Simulation summary

Within r2SCAN, trigonal CoNi₄Sb₄Te (space group P3m1, No. 156) is found to have a unit cell volume (Z = 2) of 356.0 Å³. Sc5Zn4Al (space group P4/mmm) was studied in r2SCAN, where its unit cell volume (10 atoms) equals 186.3 Å³.